1. KTa3SnSb4 in P6/mmm: r2SCAN+rVV10 unit-cell volume (9 atoms) 258.2 Å³
2. Al3O6Sc in P-3m1: PBEsol unit cell volume 97.33 Å³, number of formula units Z 1
3. AgAl2Se4 in P-42m: PBEsol cell volume V (Z = 1) 171.3 Å³, volume per atom 24.47 Å³
4. AsPd5Y in P4/mmm: r2SCAN volume of the unit cell (7 atoms) 118.3 Å³, volume per atom 16.90 Å³
5. barium pentafluoroaluminate in P2_12_12_1: r2SCAN volume of the unit cell (28 atoms) 375.5 Å³
6. C6K2PtSb2 in P-3m1: r2SCAN unit cell volume (Z = 1) 203.9 Å³
7. Ag2CaTe2 in P-3m1: HSE06 unit-cell volume (5 atoms) 138.9 Å³, volume per atom 27.79 Å³
8. Hf2Zr2NbN5 in R-3m: HISS volume of the unit cell (hexagonal axes) 342.7 Å³, number of atoms in the cell 30
9. Nb3V2W3 in Cmmm: rVV10 unit cell volume (16 atoms) 264.8 Å³
10. HfTa2Ru3 in P4/mmm: r2SCAN unit-cell volume (Z = 1) 96.41 Å³
11. BaN8SrV4 in P-31m: r2SCAN unit cell volume (14 atoms) 206.6 Å³
12. Si3C in P3m1: MEAM (force field) (remark: doubtful: it relaxed to a cell whose proportions differ from the given one's by over 8%) conventional cell volume 181.1 Å³, number of formula units Z 3
13. Mg3GaO in Pm-3m: vdW-DF2 unit cell volume 80.52 Å³, number of atoms in the cell 5, volume per atom 16.10 Å³
14. Ag3PdSr4 in R-3m: HSE06 volume of the unit cell (hexagonal axes, Z = 3) 716.1 Å³
15. BaGe2S4 in C2/m: r2SCAN volume of the conventional unit cell (Z = 2) 444.2 Å³
16. Ge2O8SiZr in C2: rigid-ion Morse (force field) unit cell volume (Z = 2) 466.5 Å³